Formula, Symmetry, Theory, Permittivity at 633 nm (ε1), Permittivity at 633 nm (ε2)
Ba6Rh2Au, C2/m, r2SCAN meta-GGA, 0.43, 9.4